Calculations on cubic CrMnBeAl intermetallic (F-43m) with HSE yield a calculated single-spin-channel band gap of 0.77 eV.

With HSE, we obtain for monoclinic calcium gallium oxide (Ca6Ga2O) (P2_1/c) a calculated single-spin-channel band gap of 0.84 eV.

With HSE, we obtain for tetragonal potassium chromium vanadium nitride (K2CrVN4) (I-4) a calculated single-spin-channel band gap of 2.61 eV.

Calculations on TlMn2S4 (P2/m) with HSE yield a calculated single-spin-channel band gap of 1.59 eV.

Calculations on TlAg3MnSe4 (P-43m) with HSE yield a calculated single-spin-channel band gap of 2.97 eV.

Calculations on NiFeIrO6 (P-31c) with HSE yield a calculated single-spin-channel band gap of 0.92 eV.

With HSE, we obtain for tetragonal Rb4PdSbCl12 (P4/mmm) a calculated single-spin-channel band gap of 2.50 eV.

Calculations on orthorhombic EuMnO3 with HSE yield a calculated single-spin-channel band gap of 5.19 eV.

Calculations on trigonal potassium silver nickel chloride (K3Ag2NiCl8) (P-3m1) with HSE yield a calculated single-spin-channel band gap of 3.41 eV.

With HSE, we obtain for trigonal strontium manganese ruthenium oxide (Sr3Mn2RuO9) (P-3m1) a calculated single-spin-channel band gap of 3.81 eV.

Calculations on rhombohedral rubidium thorium plutonium selenide (Rb4ThPu3Se8) (R-3m) with HSE yield a calculated single-spin-channel band gap of 3.22 eV.

Calculations on monoclinic cesium yttrium copper fluoride (Cs2YCu3F12) (C2/m) with HSE yield a calculated single-spin-channel band gap of 4.87 eV.

Calculations on orthorhombic rubidium copper chromium sulfide (RbCu2CrS4) (Ama2) with HSE yield a calculated single-spin-channel band gap of 2.85 eV.

With HSE, we obtain for monoclinic lithium nickel bromide (LiNi2Br6) (C2/m) a calculated single-spin-channel band gap of 3.25 eV.

Calculations on cubic copper nickel sulfide (CuNi4S8) (F-43m) with HSE yield a calculated single-spin-channel band gap of 1.09 eV.

With HSE, we obtain for monoclinic rubidium copper iron fluoride (Rb2Cu3FeF12) (C2/m) a calculated single-spin-channel band gap of 4.22 eV.

With HSE, we obtain for cubic barium magnesium iron oxide (Ba2MgFeO6) (Fm-3m) a calculated single-spin-channel band gap of 2.09 eV.

With HSE, we obtain for Rb2YMg3F12 (R-3m) a calculated single-spin-channel band gap of 8.77 eV.

Calculations on cubic neptunium nitride (Np2N3) (Ia-3) with HSE yield a calculated single-spin-channel band gap of 3.38 eV.

With HSE, we obtain for monoclinic sodium manganese scandium selenide (Na2MnScSe4) (P2/m) a calculated single-spin-channel band gap of 2.43 eV.

With HSE, we obtain for orthorhombic calcium hafnium fluoride (CaHf2F11) (Ibam) a calculated single-spin-channel band gap of 9.32 eV.

With HSE, we obtain for cubic iridium oxide (IrO2) (Pa-3) a calculated single-spin-channel band gap of 2.55 eV.

With HSE, we obtain for rhombohedral cerium chromium selenide (CeCr4Se8) (R-3m) a calculated single-spin-channel band gap of 2.00 eV.

With HSE, we obtain for trigonal rubidium lithium manganese bromide (Rb3LiMn2Br9) (P-3m1) a calculated single-spin-channel band gap of 4.35 eV.